AgClO2Sr2 (#166) | r2SCAN+U ΔSCF, scaled to measurement | est. first 4f-to-5d transition energy of Ce(III) in absorption: 2.75 eV